Calculated properties

Task: estimate the Boltzmann equation in r²SCAN, with Mg's mass set to 65.4 result for MgZnO2 [No. 33] (temperature: 300, grain: 20, mass of: Mg, mass: 65.4).
Answer: mean phonon thermal conductivity κph for 20 nm grains at 300 K from the Boltzmann transport equation with r2SCAN force constants and an altered mass for one atomic species 9.84 W m⁻¹ K⁻¹